Simulation summary

| Crystal | Space group | Method | RI (long-wavelength limit) | ion-clamped dielectric constant | Index of refraction n for 589 nm light | Δn (long-wavelength limit) | Δn(589 nm) | Optical absorption edge at 1 μm⁻¹ (direct transitions only) [eV] |
|---|---|---|---|---|---|---|---|---|
| Na2CuF6 | P21/c, #14 | r2SCAN shifted to the HSE06 gap | 1.72 | 2.95 | 1.85 | 0.125 | 0.164 | 2.25 |